compound, symmetry, case, functional, result
MgH4O2At2, C2/m, "neutral O vacancy, 36-atom cell, from the pure elements", DFT (PBEsol), formation energy 3.75 eV
C18H18Cl2N2, P21/c, -, r²SCAN+rVV10, mean Bader charge (C) 0.12 e; mean Bader charge (H) 0.05 e; mean Bader charge (N) -1.30 e; mean Bader charge (Cl) -0.28 e